Q: What does HSE06+D3(BJ) give for monoclinic HfTaS2Se2 (P2/m)?
A: The unit cell volume is 123.4 Å³ and the number of formula units Z is 1.

Task: estimate the MACE-MPA-0 (machine-learned potential) result for tetragonal V2CrIr9 (P4/mmm).
Answer: unit cell volume (Z = 1) 169.4 Å³

Q: What does r2SCAN give for Li2Pd5Te (I4/mmm)?
A: The unit cell volume is 241.1 Å³ and the number of atoms in the cell is 16.

Task: estimate the r2SCAN result for Y3Mn2Ru4 (P-1).
Answer: unit cell volume (Z = 2) 322.7 Å³

Task: estimate the r2SCAN result for hexagonal TaFeGe (P-62m).
Answer: unit cell volume 129.7 Å³ and number of formula units Z 3

Task: estimate the PET-OMat-S (machine-learned potential) result for monoclinic YScCu2Te4 (P2/m).
Answer: unit cell volume (Z = 1) 220.4 Å³ and volume per atom 27.55 Å³

Task: estimate the PBE result for rhombohedral Na2Au3In (R-3m).
Answer: unit cell volume (hexagonal axes) 396.0 Å³, number of atoms in the cell 18 and volume per atom 22.00 Å³

Q: What does r2SCAN give for layered perovskite K2SrTa2O7?
A: The unit cell volume (Z = 2) is 344.6 Å³.